Computed values

With r2SCAN+rVV10, we obtain for InGe2As (Pmn21) a net magnetic moment of 0.0 μB/atom.

Calculations on RbMnZrF7 (Cmcm) with r2SCAN+U yield a net magnetic moment of 0.0 μB/atom.

Calculations on NdAg7Mn7InF48 (P1) with r2SCAN+U (remark: 4f moments left out; the magnetic order is undecided) yield a net magnetic moment of 0.2 μB/atom.

Calculations on CuCo2F9 (C2) with r2SCAN+U yield a net magnetic moment of 0.0 μB/atom.

With PBEsol+SOC, we obtain for the (100) surface of CoGe (cobalt monogermanide) (Pnma) (5.4 Å thick film) a net magnetic moment of 0.6 μB/atom.

With r2SCAN meta-GGA, we obtain for Mg3Ga2O4 (P-3m1) a net magnetic moment of 0.0 μB/atom.